Task: estimate the r2SCAN result for SiB2O5 in Pbam.
Answer: G 190 GPa and Young's modulus 463 GPa

Task: estimate the r2SCAN result for Mg2Zn7 in R-3m.
Answer: G 37.7 GPa, Young's modulus 97.1 GPa, Poisson ratio 0.29, density ρ 5.87 g/cc, bulk modulus B 76.4 GPa and universal anisotropy factor AU 0.58

Q: What does PBEsol give for W23Rh48Si in Pm?
A: The G is 152 GPa and the Young's modulus is 392 GPa.

Q: What does r2SCAN give for hexagonal Y₃PdGa₅ in P6̄2m, No. 189?
A: The G is 63.4 GPa, the Young's modulus is 155 GPa, the Poisson ratio is 0.22, the density ρ is 6.75 g/cc, the bulk modulus B is 92.1 GPa and the universal anisotropy factor AU is 0.26.

Q: What does r2SCAN+rVV10 give for orthorhombic AuPClF₃ in Pnma, No. 62?
A: The G is 7.9 GPa, the Young's modulus is 20.1 GPa, the Poisson ratio is 0.28, the density ρ is 4.95 g/cc, the bulk modulus B is 15.2 GPa and the universal anisotropy factor AU is 0.39.

Q: What does r2SCAN give for rhombohedral Sr₃EuRhO₆ in R3̄c, No. 167?
A: The G is 62.9 GPa, the Young's modulus is 159 GPa, the Poisson ratio is 0.27, the density ρ is 6.42 g/cc, the bulk modulus B is 114 GPa and the universal anisotropy factor AU is 0.31.

Q: What does r2SCAN give for HfZr2Se4 in C2/m?
A: The G is 41.9 GPa, the Young's modulus is 107 GPa, the Poisson ratio is 0.28, the density ρ is 7.13 g/cc, the bulk modulus B is 78.9 GPa and the universal anisotropy factor AU is 0.76.

Task: estimate the r2SCAN result for orthorhombic Sc₄CS₂ in Cmmm, No. 65.
Answer: G 65.4 GPa, Young's modulus 158 GPa, Poisson ratio 0.21, density ρ 3.30 g/cc, bulk modulus B 91.0 GPa and universal anisotropy factor AU 0.32